DFT results

formula	symmetry	case	measured	theory	remark	result
K₂LiCoH₆ (potassium lithium cobalt hydride)	P3̄m1	T = 300 K	-	DFT (r2SCAN)	-	frequency at which the normalised accumulated lattice thermal conductivity for 100 nm crystallites reaches 50% 90 1/cm; frequency at which the normalised accumulated lattice thermal conductivity for 100 nm crystallites reaches 90% 174 1/cm
CuF₂ (copper fluoride)	Pbca	-	-	DFT (r2SCAN)	-	effective hole mass along the crystallographic c axis 3.8 m_e; m_h* (∥ a) 6.0 m_e; hole effective mass along the b axis 6.3 m_e
BiTe	P-3m1	-	-	r2SCAN+rVV10	-	imaginary part of the interband dielectric function at 3 eV 16; imaginary part of the interband dielectric function at 5 eV 2.2
BaNiGa2	Cmcm	Ag substituting for Ni, 1 in 8	-	DFT (PBEsol)	-	N(E) within ~0.4 eV of E_F 0.564 states/eV per atom
interface of InₓGa₁₋ₓP (x = 0.5) with AlAs₁₋ₓPₓ (x = 0.0625), (001) orientation, at the in-plane lattice constant of GaAs	-	-	-	HSE06 + SOC	-	conduction band discontinuity ΔE_c (positive if higher in AlAs₀.₉₃₇₅P₀.₀₆₂₅) -0.068 eV; valence band discontinuity ΔE_v (positive if higher in In₀.₅Ga₀.₅P) 0.115 eV; calculated band gap of In₀.₅Ga₀.₅P 1.940 eV; calculated band gap of AlAs₀.₉₃₇₅P₀.₀₆₂₅ 1.987 eV
CuCd₂AlTe₄ (copper cadmium aluminum telluride)	I4̄2m	-	-	DFT (PBEsol)	doubtful	total (electronic + ionic) dielectric constant 12.1
PtAuIn₂ intermetallic	P3̄m1	-	-	DFT (r2SCAN)	-	colour parameter L* 82; a* (CIELAB colour) 0.00; yellowness (b*) 9; C* (CIELAB color) 9
Ca₃Au₃Ga₂ intermetallic	Cmcm	-	-	DFT (r2SCAN)	-	Au 5d PDOS per atom integrated over occupied states 9.7; band center ε_5d − E_F of occupied Au states -4.94 eV; Ga 4s PDOS per atom integrated over occupied states 1.6; band center ε_4s − E_F of occupied Ga states -6.28 eV; Ga 4p PDOS per atom integrated over occupied states 2.9; band center ε_4p − E_F of occupied Ga states -2.67 eV
CdSiP2	I-42d	+2.4% uniaxial strain along [110]	unstrained CdSiP2 (I-42d): smallest direct gap 2.65 eV (298 K)	LMBJ	-	calculated smallest valence-to-conduction band gap at the same k-point 1.905 eV
Janus SnSeS	-	-	-	r2SCAN+rVV10 shifted to the HSE06 gap	-	long-wavelength index of refraction 2.85; electronic contribution to the dielectric constant 8.12; refractive index n (λ = 589 nm) 3.27; birefringence in the long-wavelength limit 0.118; 589 nm birefringence 0.091; direct absorption onset at α = 1 μm⁻¹ 2.21 eV
CaBi₂Te₄ (calcium bismuth telluride)	R3̄m	-	-	r2SCAN's bands fitted to HSE06's (with spin-orbit coupling)	-	bandgap of the input band structure (HSE06 with SOC) 0.11 eV
Rh₂Zn₃ intermetallic	P4/m	-	-	DFT (r2SCAN)	-	elastic modulus c16 17.9 GPa
CsK₂HgCl₅ (cesium potassium mercury chloride)	Immm	-	-	r2SCAN+rVV10	-	formation energy per atom -1.82 eV per atom
Sr₂NiRhO₆ (strontium nickel rhodium oxide)	I4/m	-	-	r2SCAN+U	-	elastic modulus c11 236 GPa; elastic modulus c12 84.7 GPa; elastic modulus c13 118 GPa; elastic modulus c33 217 GPa; elastic modulus c44 39.5 GPa; elastic modulus c66 65.3 GPa
P2 Se1	P2₁/m	T = 300 K	-	r2SCAN+rVV10	-	median v_g of heat-carrying phonons along the direction of lowest κ 1.4 km/s; median relaxation time of heat-carrying phonons along the lowest-κ direction 52 ps
RaAg₂Au₄ intermetallic	C2/m	-	-	DFT (r2SCAN)	-	D_calc 12.67 g/cc; energy above the convex hull of competing phases 23 meV atom⁻¹; atomization energy per atom 3.33 eV per atom; electronic DOS g(E_F) 0.24 per eV per atom
Ti5Mo3	Im-3m	-	-	EAM (force field)	-	modulus of rigidity (Hill average) 69.49 GPa; Young's modulus (Voigt–Reuss–Hill average) 181.2 GPa; stiffness matrix element C11 212.0 GPa; stiffness matrix element C12 125.3 GPa; stiffness matrix element C44 95.33 GPa; Hill-averaged Poisson ratio 0.304
C1 Si5 Sn2	Cmm2	-	-	PBEsol+D3	-	volume 20.0 Å3/atom
chalcopyrite BeSiN₂	-	Be self-interstitial (Beᵢ)	-	r2SCAN, against HSE06's band edges	-	depth of the deepest CTL from the closest band edge 0.20 eV
Ni₂ZnGa₂ intermetallic	P3̄m1	-	-	DFT (r2SCAN)	-	absolute value of the nuclear quadrupole coupling constant of gallium 35.1 MHz; max. NQR freq. (Ga) 17.6 MHz
As1 Cl1 O5 Rb6	F4̄3m	-	-	r2SCAN+rVV10	-	O 2p PDOS per atom integrated over occupied states 5.2; centroid of the occupied O 2p PDOS (E_VBM = 0) -2.32 eV; Cl 3p PDOS per atom integrated over occupied states 5.8; centroid of the occupied Cl 3p PDOS (E_VBM = 0) -3.08 eV
BaC₂ (barium carbide)	C2/c	mobile electrons	-	r2SCAN + SOC	-	Seebeck coefficient at 300 K and a carrier concentration of 1e+18 cm⁻³ -435 uV/K; Seebeck coefficient at 300 K and a carrier concentration of 1e+19 cm⁻³ -242 uV/K; Seebeck coefficient at 300 K and a carrier concentration of 1e+20 cm⁻³ -85 uV/K
Sc5 Si1 Te5	C2/m	-	-	r2SCAN+rVV10	-	nearest-neighbour Sc–Si distance 2.69 Å; nearest-neighbour Sc–Te distance 2.86 Å
ordered AlP₀.₂₅As₀.₅Sb₀.₂₅	P4̄2m	-	-	SCAN	-	calculated smallest valence-to-conduction band gap at the same k-point 0.929 eV
ZrTaCr₄ intermetallic	F4̄3m	-	-	DFT (r2SCAN)	-	DOS(E_F) (with SOC) 0.54 per eV per atom; cohesive energy per atom with spin-orbit coupling (SOC) 4.39 eV per atom
Ti₂NiBe₃ intermetallic	R3̄m	-	-	DFT (r2SCAN)	-	volume 11.3 Å3/atom
Cr1 Se1 Te1	P2₁/m	-	-	r2SCAN+rVV10	-	modulus of rigidity 16.3 GPa; modulus of elasticity 43.2 GPa; Poisson's ratio (μ) 0.33; D_calc 6.17 g/cc; bulk modulus under hydrostatic loading 38.9 GPa; universal elastic anisotropy (A_U) 1.8
Ba2 F6 O1 Sn1	Cc	-	-	DFT (r2SCAN)	-	Raman shift Δν̃ of the most intense peak 513 1/cm; percentage of the total Raman spectral area in the strongest line 28; Raman efficiency dS/dΩ of the most intense line 34 ×10⁻⁹ per cm per sr; Raman scattering efficiency dS/dΩ summed over all modes 120 ×10⁻⁹ per cm per sr; average ion-clamped dielectric constant 2.52
As1 Te1 Y1	Pnma	(102) slab, half a plane of As termination above Te	-	r2SCAN+rVV10	-	vacuum work function 4.99 eV
SrFeF5	P21/c	-	-	r2SCAN+U	-	elastic modulus c46 -0.8 GPa
Cd₄Fe₆Te₁₃ (cadmium iron telluride)	I4̄3m	-	-	hybrid DFT (HSE06)	-	calculated band gap 1.18 eV
La₂Cu₃Si (lanthanum copper silicide)	P6₃/mmc	(101̄0) slab, 14.3 Å thin film	-	vdW-DF3-opt1	-	vacuum work function 2.78 eV